Compound  Symmetry  Method  Remark  Result
TiGeSi  C2/c  DFT-LDA  -  cell volume V (12 atoms) 171.5 Å³
hexagonal LiYb2AlSn2  P-6m2, no. 187  r²SCAN  -  cell volume V 139.4 Å³; number of formula units Z 1; volume per atom 23.23 Å³
tetragonal WPdNi2  I-4m2, no. 119  MACE-MPA-0 (machine-learned potential)  -  cell volume V (8 atoms) 104.9 Å³; volume per atom 13.11 Å³
trigonal Co7GeSi  P3m1, no. 156  GGA-PBE  -  cell volume V (9 atoms) 100.3 Å³
monoclinic Cd2Hg2S3Te  Pc, no. 7  GGA-PBEsol  -  cell volume V (16 atoms) 433.5 Å³
rhombohedral Zn2Al3GaO8  R-3m, no. 166  MACE-MPA-0 (machine-learned potential)  -  cell volume V (hexagonal axes) 421.4 Å³; number of atoms in the cell 42
orthorhombic Co7Ni5  Pmm2, no. 25  SevenNet-l3i5 (machine-learned potential)  -  cell volume V 128.9 Å³; number of atoms in the cell 12
Co2Pd2Ni3  Cm  GGA-PBEsol  -  cell volume V (Z = 2) 164.1 Å³
rhombohedral Hg3B2O6  R-3c, no. 167  DFT-LDA  doubtful: it relaxed to a cell whose proportions differ from the given one's by over 8%  cell volume V (hexagonal axes, Z = 6) 809.1 Å³
tetragonal BaSiN2  I-42d, no. 122  PET-OMat-S (machine-learned potential)  -  cell volume V (16 atoms) 237.4 Å³
cubic Cu5FeO8  F-43m, no. 216  r2SCAN+U  -  cell volume V (Z = 4) 564.5 Å³
RbInCrF4  Cm  r2SCANh  -  cell volume V (14 atoms) 280.0 Å³
triclinic (C2N4Cl2)(Cl2)  P-1, no. 2  r2SCAN+D4  -  cell volume V 190.7 Å³; number of formula units Z 1
CsCl-type CaHg  Pm-3m, no. 221  HSE12s+SOC  -  cell volume V (2 atoms) 54.47 Å³
orthorhombic CsKTe3  Cmc2_1, no. 36  PET-OMat-S (machine-learned potential)  -  cell volume V (Z = 4) 881.2 Å³
tetragonal Hf2ZrC3  I4/mmm, no. 139  r2SCAN+SOC  -  cell volume V 152.0 Å³; number of formula units Z 2
tetragonal Cs3InSn5  I4mm, no. 107  r²SCAN  -  cell volume V (18 atoms) 887.0 Å³
triclinic K3NaAg2SbBi  P1, no. 1  HSE  -  cell volume V 539.9 Å³; number of formula units Z 2
rock-salt scandium(III) nitride  -  r²SCAN  -  cell volume V (8 atoms) 91.01 Å³
ZrSnO4  Pmm2  MACE-MPA-0+D3(BJ) (machine-learned potential)  -  cell volume V (24 atoms) 307.9 Å³
tetragonal MgZr2Rh  P4mm, no. 99  optB88-vdW  -  cell volume V 78.80 Å³; number of atoms in the cell 4
monoclinic Ba2CuO2Br2  P2_1/m, no. 11  r2SCAN+rVV10  -  cell volume V 379.8 Å³; number of formula units Z 2
monoclinic KGdCuWO6  P2_1, no. 4  r²SCAN  -  cell volume V (Z = 2) 262.8 Å³; volume per atom 13.14 Å³
tetragonal Ag2BeF4  P-42m, no. 111  r²SCAN  -  cell volume V (7 atoms) 117.7 Å³